Calculated properties

With r2SCAN+U, we obtain for KCe2Br7 (Cmmm) a total moment μ_tot of 0.00 μB per formula unit.